DFT results

With r²SCAN+U, we obtain for Li4MgMnO6 (space group C2) a theoretical E_CBM − E_VBM in the gapped spin channel of 3.88 eV.